{"compound": "AgGaS₂ (101) (I4̄2d)/SiGe (110) (F4̄3m) interface", "method": "r²SCAN+rVV10", "work of separation W_sep [J/m2]": 1.34, "minimum distance across the interface d_min [Å]": 2.21, "dipole potential step across the interface [eV]": -0.05}
{"compound": "Sn₆SiO₈", "space_group": "#216", "system": "+2.25% [110]/[001] shear strain", "method": "r²SCAN", "remark": "doubtful: the cells may differ in a second way, such as a distortion that only some of them made, so their differences needn't come from the stated change", "long-wavelength index of refraction (isotropic average)": 2.221}
{"compound": "HfSe₂S", "space_group": "#11", "system": "carriers: both", "method": "HSE", "minimum eigenvalue of the electron effective mass tensor at the HSE06 level [m_e]": 0.08, "largest principal electron effective mass (HSE06) [m_e]": 5.05, "assured electron DOS mass m_de calculated with the HSE06 hybrid functional [m_e]": 1.00, "electron Fermi-surface complexity factor calculated with the HSE06 hybrid functional": 9.2, "assured electron Fermi-surface complexity factor N_v*K* at the HSE06 level": 9.2, "min[E_CB2(k) − E_CB1(k)] for k near the CBM (HSE06) [eV]": 0.10}
{"compound": "V₃Ni₂Ge", "space_group": "#227", "method": "r²SCAN", "formation energy per atom [eV/atom]": -0.21}